Simulation summary

## PH4I (P4/nmm), 2D form, 3-layer slab
rVV10 results
cleaving energy: 0.92 J/m^2

## Si2Se (Cmcm), 2D form, 2-layer slab
r2SCAN+rVV10 results
cleaving energy: 0.30 J/m^2

## Sb3Se4 (R-3m), 2D form, 1-layer slab
DFT-LDA results
cleaving energy: 0.30 J/m^2

## TaWS4 (Pmmn), 2D form, 1-layer slab
rVV10 results
cleaving energy: 0.47 J/m^2

## BSe (boron monoselenide) (Fmm2), 2D form, 2-layer slab
DFT-LDA results
cleaving energy: 0.12 J/m^2

## RuTlOCl4 (C2/m), sheet, 2 layers
r2SCAN+rVV10 results
remark: doubtful
cleaving energy: 0.36 J/m^2

## ZrGeSeTe3 (Cmc21), 2D form, 2-layer slab
r2SCAN+D3(BJ) results
cleaving energy: 0.38 J/m^2

## Ta3Te2 (I4/mmm), 2D form, 1-layer slab
rVV10 results
cleaving energy: 0.57 J/m^2

## HfSnS4 (C2/c), sheet, 1 layer
PET-OMAD-S+D3(BJ) (machine-learned potential) results
cleaving energy: 0.54 J/m^2

## HgTlF6 (P-1), sheet, 1 layer
rev-vdW-DF2 results
cleaving energy: 0.34 J/m^2

## Na2HfI6 (R-3), 2D form, 3-layer slab
rev-vdW-DF2 results
cleaving energy: 0.18 J/m^2

## Sc2BiSbTe6 (Pm), 2D form, 2-layer slab
r2SCAN+D3(BJ) results
cleaving energy: 0.48 J/m^2

## MgCd2Cl6 (C2/m), sheet, 1 layer
SevenNet-l3i5+D3(BJ) (machine-learned potential) results
cleaving energy: 0.20 J/m^2

## MoSeTe (Pnnm), 2D form, 2-layer slab
r2SCAN+D3(BJ) results
cleaving energy: 0.46 J/m^2

## TiTe (titanium monotelluride) (P4/nmm), 2D form, 3-layer slab
r2SCAN+D3(BJ) results
cleaving energy: 0.68 J/m^2

## SiTe (silicon monotelluride) (C2), 2D form, 3-layer slab
rVV10 results
cleaving energy: 0.36 J/m^2

## TaSe2 (tantalum diselenide) (R-3m), 2D form, 3-layer slab
r2SCAN+D3(BJ) results
cleaving energy: 0.47 J/m^2

## FeWO4Cl (P4/nmm), 2D form, 1-layer slab
rVV10 results
remark: not the ground state
cleaving energy: 0.48 J/m^2

## orthorhombic SiP2 (Pnma), sheet, 3 layers
r2SCAN+rVV10 results
cleaving energy: 0.34 J/m^2

## BiSbTe3 (R3m), 2D form, 2-layer slab
PET-OMAD-S+D3(BJ) (machine-learned potential) results
cleaving energy: 0.77 J/m^2

## Cu2Bi2O2SSe (P4mm), 2D form, 3-layer slab
MACE-MPA-0+D3(BJ) (machine-learned potential) results
cleaving energy: 2.30 J/m^2

## In2Sb4Te9 (Cm), 2D form, 1-layer slab
MACE-MPA-0+D3(BJ) (machine-learned potential) results
cleaving energy: 0.48 J/m^2

## PtPd2Te3Se3 (R3), 2D form, 1-layer slab
rVV10 results
cleaving energy: 0.74 J/m^2

## ZrTe2 (R-3m), sheet, 2 layers
rVV10 results
cleaving energy: 0.39 J/m^2

## Zr3TaTe8 (R-3m), 2D form, 2-layer slab
r2SCAN+D3(BJ) results
cleaving energy: 0.37 J/m^2

## BiSbSe3 (Pmn21), sheet, 1 layer
rVV10 results
cleaving energy: 0.50 J/m^2

## InGaS2Se (Cmc21), 2D form, 3-layer slab
DFT-LDA results
cleaving energy: 0.19 J/m^2

## HfTeHI (R3m), 2D form, 2-layer slab
DFT-LDA results
cleaving energy: 0.31 J/m^2

## ordered HfSe0.5Te1.5 (Pm), 2D form, 1-layer slab
rVV10 results
cleaving energy: 0.40 J/m^2

## In3Ga3SSe5 (Cm), 2D form, 1-layer slab
SevenNet-l3i5+D3(BJ) (machine-learned potential) results
cleaving energy: 0.27 J/m^2

## HfSSe (P21/m), 2D form, 1-layer slab
r2SCAN+D3(BJ) results
cleaving energy: 0.33 J/m^2

## SnB2O3F2 (P31m), 2D form, 1-layer slab
rVV10 results
cleaving energy: 1.25 J/m^2